Within r2SCAN+rVV10, C5H12CuN2O4 (space group P-1) is found to have a B/G ratio of 2.27, a longitudinal wave speed c_L of 3.72 km/s, a transverse speed of sound of 1.96 km/s, a v_m of 2.19 km/s, a T_Debye of 323 K and a minimal lattice thermal conductivity (k_min) of 1.0 W/mK.